Calculated properties

Formula  Space group  Theory  Remark  Result
NbCd8Zn7Si16P32  I-4  r2SCAN meta-GGA  -  net magnetisation per formula unit 3.00 μ_B
ZnLi2I4  No. 121  r2SCAN+rVV10  -  net magnetisation per formula unit 0.00 μ_B
OsSrH8  No. 68  DFT (PBE)  -  net magnetisation per formula unit 0.00 μ_B
2H-GaAs  -  HSE06 hybrid DFT  -  total magnetic moment per formula unit 0.00 μB
Cs3FeNi2F9  P63/mmc  r2SCAN meta-GGA  -  magnetic moment 0.00 μB/formula unit
Pd7Te  No. 225  r2SCAN meta-GGA  -  net magnetic moment 0.00 μB/formula unit
Co8Mo  No. 139  HISS  -  magnetic moment 14.35 μB per formula unit
ZrSnNb2P6O24  No. 146  r2SCANh  -  magnetic moment 0.00 μB per formula unit
CrSr2O2Cl2  No. 139  PBEsol+SOC  not the ground state  magnetic moment per formula unit 4.00 μB
Na2UF6  P321  r2SCAN+U  -  magnetic moment per formula unit 0.00 μB
Th2Ge  No. 140  r2SCAN meta-GGA  -  total magnetic moment per formula unit 0.00 μB
RbSiON  No. 29  r2SCAN meta-GGA  -  total spin moment 0.00 μB per formula unit